First-principles data

Formula & Space group & Functional & Remark & Magnetic moment [μB per formula unit] \\
\hline
Rb$_2$GaTiCl$_6$ & C2/m & r2SCAN+U & - & 1.0 \\
K$_4$HgAs$_2$ & R$\bar{3}$m & HSE06+D3 & - & 0.00 \\
VP$_2$O$_7$ & C2 & r2SCAN+U & - & 1.0 \\
BaSc5Ru4 & P4/nmm & DFT (PBEsol) & - & 0.00 \\
NbWCo$_4$ & F$\bar{4}$3m & DFT (PBEsol) & - & 0.84 \\
Ca$_3$ZnGe$_3$ & Imm2 & r2SCAN meta-GGA & - & 0.00 \\
Zr$_2$SnMoTe$_8$ & P2/m & DFT (PBEsol) & not the ground state & 0.63 \\
Li$_4$MnCo$_3$O$_8$ & C2/m & DFT (PBE) & another spin order may be lower & 3.62 \\
MnRhZn$_6$ & P4/mmm & r2SCAN meta-GGA & - & 0.00 \\
SrVO(PO$_4$) & C2/c & r2SCAN+U & - & 2.0 \\
NpCo$_2$Ge$_2$ & I4/mmm & r2SCAN+SOC & other calculations of this phase find no net moment & 4.22 \\
BaLa$_3$Zn$_4$ & Im$\bar{3}$m & r2SCAN meta-GGA & - & 0.00 \\
Na4TeO5 & P-1 & r2SCAN meta-GGA & - & 0.00 \\
AlGeO$_2$(AsO$_4$) & P1 & r2SCAN+rVV10 & - & 0.00 \\
Eu$_2$Pd$_5$AuH & Ima2 & r2SCAN meta-GGA & the magnetic order is undecided & 0.04 \\
YZr$_{15}$O$_{12}$N$_{13}$ & R3 & r2SCAN meta-GGA & - & 0.00 \\
K2BaMnV2O8 & P-3m1 & DFT (PBEsol) & - & 5.00 \\
BS & C2/m & r2SCAN meta-GGA & - & 0.00 \\
KLiAgF$_6$ & C2 & r2SCAN meta-GGA & - & 1.00 \\
Te2SeO7 & P-1 & r2SCAN+D4 & - & 0.00 \\
double perovskite Ca$_2$CoOsO$_6$ & - & r2SCAN+U & - & 1.0 \\
CrNiF$_6$ & R$\bar{3}$ & SCAN+rVV10 & - & 0.00 \\
Ac2Sn2O7 & Fd-3m & r2SCAN meta-GGA & - & 0.00 \\
CuRu$_2$O$_6$ & P4$_2$/mnm & r2SCAN meta-GGA & - & 0.01 \\
Ba$_2$PbAmO$_6$ & P$\bar{1}$ & r2SCAN meta-GGA & - & 5.0 \\
Tb$_2$NiAsP & P6$_3$/mmc & r2SCAN meta-GGA & 4f moments left out & 0.00 \\
PuAsS & P4/nmm & r2SCAN meta-GGA & - & 0.00 \\
BiScSe & P4/nmm & r2SCAN+rVV10 & - & 0.00 \\
RbAuBrCl$_2$ & C2/m & r2SCAN+rVV10 & - & 0.00 \\
NiSi$_3$As & P3m1 & r2SCAN meta-GGA & - & 0.00 \\
Sr2MgOsO6 & I4/m & r2SCAN meta-GGA & - & 2.0 \\
DyCuNiGe$_2$ & I$\bar{4}$m2 & MS0 & another spin order may be lower & 4.83 \\